Computed values

Task: estimate the DFT-r2SCAN result for KH4C2PO6 (P2_1, No. 4).
Answer: V_zz(K) -0.93 ×10²¹ V/m², quadrupole asymmetry parameter for potassium 0.63, K quadrupolar coupling constant C_Q (absolute value) 1.36 MHz, frequency of the uppermost K NQR line 0.724 MHz, V_zz(P) -4.47 ×10²¹ V/m² and quadrupole asymmetry parameter for phosphorus 0.89

Task: estimate the r2SCAN+U result for ZnNi4O8 (R-3m).
Answer: V_zz(Zn) -3.92 ×10²¹ V/m², quadrupole asymmetry parameter for zinc 0.01, Zn quadrupolar coupling constant C_Q (absolute value) 11.6 MHz and frequency of the uppermost Zn NQR line 3.47 MHz

Q: What does DFT-r2SCAN give for Fe2Co2Ni5 (C2/m, No. 12)?
A: The V_zz(Fe) is -1.03 ×10²¹ V/m², the quadrupole asymmetry parameter for iron is 0.74, the V_zz(Co) is -3.09 ×10²¹ V/m², the quadrupole asymmetry parameter for cobalt is 0.41, the Co quadrupolar coupling constant C_Q (absolute value) is 31.4 MHz and the frequency of the uppermost Co NQR line is 6.61 MHz.

Q: What does r2SCAN+U give for K2NiRh3F12 (R-3m, No. 166)?
A: The V_zz(K) is 0.22 ×10²¹ V/m², the quadrupole asymmetry parameter for potassium is 0.00, the K quadrupolar coupling constant C_Q (absolute value) is 0.314 MHz, the frequency of the uppermost K NQR line is 0.157 MHz, the V_zz(Ni) is 0.70 ×10²¹ V/m² and the quadrupole asymmetry parameter for nickel is 0.00.

Q: What does DFT-r2SCAN give for La3ZnSi2 (Pnma, No. 62)?
A: The V_zz(Zn) is 1.95 ×10²¹ V/m², the quadrupole asymmetry parameter for zinc is 0.18, the Zn quadrupolar coupling constant C_Q (absolute value) is 5.77 MHz and the frequency of the uppermost Zn NQR line is 1.72 MHz.

Q: What does r2SCAN+rVV10 give for C16H22La2O14P4 (P-1)?
A: The V_zz(La) is -7.80 ×10²¹ V/m², the quadrupole asymmetry parameter for lanthanum is 0.84, the La quadrupolar coupling constant C_Q (absolute value) is 38.9 MHz and the frequency of the uppermost La NQR line is 7.70 MHz.

Q: What does DFT-r2SCAN give for NbCoB4 (P6/mmm, No. 191)?
A: The V_zz(Nb) is 5.93 ×10²¹ V/m², the quadrupole asymmetry parameter for niobium is 0.00, the Nb quadrupolar coupling constant C_Q (absolute value) is 45.9 MHz, the frequency of the uppermost Nb NQR line is 7.65 MHz, the V_zz(Co) is 4.31 ×10²¹ V/m² and the quadrupole asymmetry parameter for cobalt is 0.00.

Task: estimate the DFT-r2SCAN result for BaPdAgAu (R3m).
Answer: V_zz(Ba) -11.1 ×10²¹ V/m², quadrupole asymmetry parameter for barium 0.00, Ba quadrupolar coupling constant C_Q (absolute value) 63.4 MHz, frequency of the uppermost Ba NQR line 31.7 MHz, V_zz(Pd) 10.3 ×10²¹ V/m² and quadrupole asymmetry parameter for palladium 0.00

Task: estimate the DFT-r2SCAN result for Fr3NbF8 (I-42m, No. 121).
Answer: V_zz(Nb) -4.94 ×10²¹ V/m², quadrupole asymmetry parameter for niobium 0.00, Nb quadrupolar coupling constant C_Q (absolute value) 38.2 MHz and frequency of the uppermost Nb NQR line 6.37 MHz

Task: estimate the DFT-r2SCAN result for K2Au3 (Immm, No. 71).
Answer: V_zz(K) -1.69 ×10²¹ V/m², quadrupole asymmetry parameter for potassium 0.42, K quadrupolar coupling constant C_Q (absolute value) 2.47 MHz and frequency of the uppermost K NQR line 1.27 MHz

Q: What does DFT-r2SCAN give for KYCu2P2 (P-3m1, No. 164)?
A: The V_zz(Cu) is 10.1 ×10²¹ V/m², the quadrupole asymmetry parameter for copper is 0.00, the Cu quadrupolar coupling constant C_Q (absolute value) is 53.9 MHz, the frequency of the uppermost Cu NQR line is 26.9 MHz, the V_zz(P) is -1.43 ×10²¹ V/m² and the quadrupole asymmetry parameter for phosphorus is 0.00.

Task: estimate the DFT-r2SCAN result for SrRh2Ga2B (P4/mmm, No. 123).
Answer: V_zz(Sr) -3.34 ×10²¹ V/m², quadrupole asymmetry parameter for strontium 0.00, Sr quadrupolar coupling constant C_Q (absolute value) 24.6 MHz, frequency of the uppermost Sr NQR line 4.10 MHz, V_zz(Rh) 5.97 ×10²¹ V/m² and quadrupole asymmetry parameter for rhodium 0.29

Task: estimate the DFT-r2SCAN result for Ca3Ni2Ga4 (C2/m, No. 12).
Answer: V_zz(Ni) -0.97 ×10²¹ V/m², quadrupole asymmetry parameter for nickel 0.76, Ni quadrupolar coupling constant C_Q (absolute value) 3.80 MHz and frequency of the uppermost Ni NQR line 2.07 MHz

Q: What does r2SCAN+rVV10 give for Ba2GaBiSb (Pmmn, No. 59)?
A: The V_zz(Sb) is 21.8 ×10²¹ V/m², the quadrupole asymmetry parameter for antimony is 0.54, the Sb quadrupolar coupling constant C_Q (absolute value) is 287 MHz and the frequency of the uppermost Sb NQR line is 81.8 MHz.

Task: estimate the DFT-r2SCAN result for BaCuAlGe2 (I-4m2, No. 119).
Answer: V_zz(Ba) 3.42 ×10²¹ V/m², quadrupole asymmetry parameter for barium 0.00, Ba quadrupolar coupling constant C_Q (absolute value) 19.5 MHz, frequency of the uppermost Ba NQR line 9.76 MHz, V_zz(Cu) -1.32 ×10²¹ V/m² and quadrupole asymmetry parameter for copper 0.00

Q: What does DFT-r2SCAN give for Cs2GeP4O13 (P-1, No. 2)?
A: The V_zz(Ge) is 2.37 ×10²¹ V/m², the quadrupole asymmetry parameter for germanium is 0.50, the Ge quadrupolar coupling constant C_Q (absolute value) is 11.2 MHz and the frequency of the uppermost Ge NQR line is 1.83 MHz.

Q: What does DFT-r2SCAN give for TlSr2Nb3O10 (P4/mmm, No. 123)?
A: The V_zz(Tl) is 4.31 ×10²¹ V/m², the quadrupole asymmetry parameter for thallium is 0.00, the V_zz(Sr) is 1.84 ×10²¹ V/m², the quadrupole asymmetry parameter for strontium is 0.00, the Sr quadrupolar coupling constant C_Q (absolute value) is 13.6 MHz and the frequency of the uppermost Sr NQR line is 2.27 MHz.

Task: estimate the r2SCAN+U result for CsMnF4 (P4/n, No. 85).
Answer: V_zz(Mn) -1.99 ×10²¹ V/m², quadrupole asymmetry parameter for manganese 0.87, Mn quadrupolar coupling constant C_Q (absolute value) 15.9 MHz and frequency of the uppermost Mn NQR line 4.30 MHz

Q: What does DFT-r2SCAN give for AgIn(SO4)2 (C2/m)?
A: The V_zz(Ag) is -5.69 ×10²¹ V/m², the quadrupole asymmetry parameter for silver is 0.59, the V_zz(In) is 1.26 ×10²¹ V/m², the quadrupole asymmetry parameter for indium is 0.93, the In quadrupolar coupling constant C_Q (absolute value) is 23.6 MHz and the frequency of the uppermost In NQR line is 3.64 MHz.

Q: What does DFT-r2SCAN give for Ni4BP (C2/c)?
A: The V_zz(B) is 0.82 ×10²¹ V/m², the quadrupole asymmetry parameter for boron is 0.29, the B quadrupolar coupling constant C_Q (absolute value) is 0.805 MHz, the frequency of the uppermost B NQR line is 0.408 MHz, the V_zz(P) is 3.86 ×10²¹ V/m² and the quadrupole asymmetry parameter for phosphorus is 0.44.

Task: estimate the r2SCAN+rVV10 result for TaNS (R-3m, No. 166).
Answer: V_zz(Ta) -1.75 ×10²¹ V/m², quadrupole asymmetry parameter for tantalum 0.00, Ta quadrupolar coupling constant C_Q (absolute value) 134 MHz, frequency of the uppermost Ta NQR line 28.7 MHz, V_zz(N) -0.73 ×10²¹ V/m² and quadrupole asymmetry parameter for nitrogen 0.00

Task: estimate the r2SCAN+rVV10 result for EuAgBi (P6_3/mmc, No. 194).
Answer: V_zz(Eu) 1.10 ×10²¹ V/m², quadrupole asymmetry parameter for europium 0.00, Eu quadrupolar coupling constant C_Q (absolute value) 24.1 MHz, frequency of the uppermost Eu NQR line 7.23 MHz, V_zz(Ag) 11.3 ×10²¹ V/m² and quadrupole asymmetry parameter for silver 0.00

Task: estimate the DFT-r2SCAN result for Hf3Zr3FeSn2 (P-62m, No. 189).
Answer: V_zz(Hf) -8.76 ×10²¹ V/m², quadrupole asymmetry parameter for hafnium 0.07, Hf quadrupolar coupling constant C_Q (absolute value) 714 MHz, frequency of the uppermost Hf NQR line 153 MHz, V_zz(Zr) 6.21 ×10²¹ V/m² and quadrupole asymmetry parameter for zirconium 0.63

Task: estimate the DFT-r2SCAN result for MgRhCuIn (Pmmm, No. 47).
Answer: V_zz(Cu) 2.87 ×10²¹ V/m², quadrupole asymmetry parameter for copper 0.27, Cu quadrupolar coupling constant C_Q (absolute value) 15.3 MHz, frequency of the uppermost Cu NQR line 7.73 MHz, V_zz(In) -9.87 ×10²¹ V/m² and quadrupole asymmetry parameter for indium 0.04

Q: What does DFT-r2SCAN give for Sc4InBiO (Cmcm, No. 63)?
A: The V_zz(In) is -2.57 ×10²¹ V/m², the quadrupole asymmetry parameter for indium is 0.13, the In quadrupolar coupling constant C_Q (absolute value) is 47.9 MHz, the frequency of the uppermost In NQR line is 7.97 MHz, the V_zz(Bi) is -4.61 ×10²¹ V/m² and the quadrupole asymmetry parameter for bismuth is 0.18.

Q: What does r2SCAN+rVV10 give for FeB12H12 (P-1, No. 2)?
A: The V_zz(Fe) is 15.1 ×10²¹ V/m² and the quadrupole asymmetry parameter for iron is 0.39.

Q: What does DFT-r2SCAN give for Zn2SiS4 (I-42m, No. 121)?
A: The V_zz(S) is -9.73 ×10²¹ V/m², the quadrupole asymmetry parameter for sulfur is 0.91, the S quadrupolar coupling constant C_Q (absolute value) is 16.3 MHz and the frequency of the uppermost S NQR line is 9.21 MHz.

Q: What does r2SCAN+rVV10 give for CdIn2Br4 (Pbam, No. 55)?
A: The V_zz(Cd) is -2.67 ×10²¹ V/m², the quadrupole asymmetry parameter for cadmium is 0.93, the V_zz(In) is 1.79 ×10²¹ V/m², the quadrupole asymmetry parameter for indium is 0.34, the In quadrupolar coupling constant C_Q (absolute value) is 33.3 MHz and the frequency of the uppermost In NQR line is 5.50 MHz.

Task: estimate the r2SCAN+rVV10 result for CaLaAuTe3 (P2_1/m, No. 11).
Answer: V_zz(Ca) -1.31 ×10²¹ V/m², quadrupole asymmetry parameter for calcium 0.39, Ca quadrupolar coupling constant C_Q (absolute value) 1.29 MHz, frequency of the uppermost Ca NQR line 0.272 MHz, V_zz(La) -1.27 ×10²¹ V/m² and quadrupole asymmetry parameter for lanthanum 0.84

Q: What does DFT-r2SCAN give for HfTi2NbN4 (P2/m, No. 10)?
A: The V_zz(Hf) is -3.45 ×10²¹ V/m², the quadrupole asymmetry parameter for hafnium is 0.84, the Hf quadrupolar coupling constant C_Q (absolute value) is 281 MHz, the frequency of the uppermost Hf NQR line is 55.7 MHz, the V_zz(Nb) is 1.00 ×10²¹ V/m² and the quadrupole asymmetry parameter for niobium is 0.52.

Task: estimate the DFT-r2SCAN result for Pt3AgB (R-3m, No. 166).
Answer: V_zz(Ag) 7.55 ×10²¹ V/m², quadrupole asymmetry parameter for silver 0.00, V_zz(B) -0.41 ×10²¹ V/m², quadrupole asymmetry parameter for boron 0.00 and B quadrupolar coupling constant C_Q (absolute value) 0.407 MHz

Q: What does DFT-r2SCAN give for HfCr2Al5 (I4/mmm, No. 139)?
A: The V_zz(Hf) is 0.12 ×10²¹ V/m², the Hf quadrupolar coupling constant C_Q (absolute value) is 9.94 MHz, the V_zz(Cr) is 4.29 ×10²¹ V/m² and the quadrupole asymmetry parameter for chromium is 0.00.